[DFT-r2SCAN] Ca₂CuO₈P₂ (space group P1̄, no. 2): second-order elastic constant C44 = 29.0 GPa, second-order elastic constant C55 = 29.5 GPa, second-order elastic constant C66 = 35.4 GPa, second-order elastic constant C14 = -19.2 GPa, second-order elastic constant C15 = 19.7 GPa, second-order elastic constant C16 = -15.0 GPa
[r²SCAN+rVV10] Cd₇Te₈Zn (space group F4̄3m, no. 216): second-order elastic constant C11 = 55.1 GPa, second-order elastic constant C12 = 37.8 GPa, second-order elastic constant C44 = 20.5 GPa
[r²SCAN+rVV10] LaMnSb2 (space group P4/nmm): second-order elastic constant C11 = 120 GPa, second-order elastic constant C12 = 49.1 GPa, second-order elastic constant C13 = 37.8 GPa, second-order elastic constant C33 = 106 GPa, second-order elastic constant C44 = 40.2 GPa, second-order elastic constant C66 = 56.2 GPa
[DFT-r2SCAN] CaLu₂O₄ (space group Cmcm, no. 63): second-order elastic constant C11 = 318 GPa, second-order elastic constant C12 = 67.0 GPa, second-order elastic constant C13 = 57.2 GPa, second-order elastic constant C22 = 269 GPa, second-order elastic constant C23 = 111 GPa, second-order elastic constant C33 = 231 GPa
[DFT-r2SCAN] CuPdSrZn (space group R3m, no. 160): second-order elastic constant C11 = 122 GPa, second-order elastic constant C12 = 52.5 GPa, second-order elastic constant C13 = 25.6 GPa, second-order elastic constant C33 = 83.6 GPa, second-order elastic constant C44 = 15.1 GPa, second-order elastic constant C14 = 3.1 GPa
[DFT-r2SCAN] Ca₅Ga (space group P4/mmm, no. 123): second-order elastic constant C11 = 49.3 GPa, second-order elastic constant C12 = 2.4 GPa, second-order elastic constant C13 = 16.5 GPa, second-order elastic constant C33 = 29.4 GPa, second-order elastic constant C44 = 19.5 GPa, second-order elastic constant C66 = 10.3 GPa
[DFT-r2SCAN] Hf₂Ni₉Y (space group R3̄m, no. 166): second-order elastic constant C11 = 292 GPa, second-order elastic constant C12 = 135 GPa, second-order elastic constant C13 = 119 GPa, second-order elastic constant C33 = 317 GPa, second-order elastic constant C44 = 67.7 GPa, second-order elastic constant C14 = 12.0 GPa
[DFT-r2SCAN] CaPd₉Zr₂ (space group P4/mmm, no. 123): second-order elastic constant C11 = 225 GPa, second-order elastic constant C12 = 118 GPa, second-order elastic constant C13 = 113 GPa, second-order elastic constant C33 = 217 GPa, second-order elastic constant C44 = 80.5 GPa, second-order elastic constant C66 = 89.7 GPa
[DFT-r2SCAN] GeYb₂ (space group Pnma, no. 62): second-order elastic constant C44 = 28.2 GPa, second-order elastic constant C55 = 25.7 GPa, second-order elastic constant C66 = 39.3 GPa
[r²SCAN+rVV10] O₅Pr₉Sb₅ (space group P4/n, no. 85): second-order elastic constant C11 = 155 GPa, second-order elastic constant C12 = 52.1 GPa, second-order elastic constant C13 = 31.5 GPa, second-order elastic constant C33 = 165 GPa, second-order elastic constant C44 = 26.6 GPa, second-order elastic constant C66 = 37.9 GPa
[DFT-r2SCAN] Fe2TeSe3 (space group Pm): second-order elastic constant C11 = 141 GPa, second-order elastic constant C12 = 34.2 GPa, second-order elastic constant C13 = 38.4 GPa, second-order elastic constant C22 = 76.4 GPa, second-order elastic constant C23 = 27.2 GPa, second-order elastic constant C33 = 116 GPa
[DFT-r2SCAN] CaLa5Zn4 (space group P4/mmm): second-order elastic constant C11 = 59.1 GPa, second-order elastic constant C12 = 27.5 GPa, second-order elastic constant C13 = 27.8 GPa, second-order elastic constant C33 = 42.3 GPa, second-order elastic constant C44 = 27.3 GPa, second-order elastic constant C66 = 28.1 GPa
[r²SCAN+rVV10] LiSe₆Ti₃ (space group P3̄m1, no. 164): second-order elastic constant C11 = 112 GPa, second-order elastic constant C13 = 14.1 GPa, second-order elastic constant C33 = 55.0 GPa, second-order elastic constant C44 = 17.5 GPa, second-order elastic constant C14 = 3.9 GPa
[DFT-r2SCAN] BaGe₃K₄O₉ (space group C2, no. 5): second-order elastic constant C11 = 81.8 GPa, second-order elastic constant C12 = 33.1 GPa, second-order elastic constant C13 = 36.7 GPa, second-order elastic constant C22 = 91.0 GPa, second-order elastic constant C23 = 31.0 GPa, second-order elastic constant C33 = 77.7 GPa
[DFT-r2SCAN] CaZn5Al7 (space group Imm2): second-order elastic constant C11 = 105 GPa, second-order elastic constant C12 = 64.7 GPa, second-order elastic constant C13 = 63.4 GPa, second-order elastic constant C22 = 114 GPa, second-order elastic constant C23 = 59.9 GPa, second-order elastic constant C33 = 110 GPa
[r²SCAN+U] BiMn₂O₈Pt (space group Cmmm, no. 65): second-order elastic constant C11 = 385 GPa, second-order elastic constant C12 = 20.9 GPa, second-order elastic constant C13 = 183 GPa, second-order elastic constant C22 = 447 GPa, second-order elastic constant C23 = 122 GPa, second-order elastic constant C33 = 390 GPa